DFT results

YMgPtCu in F-43m | r²SCAN | volume: 18 Å³ per atom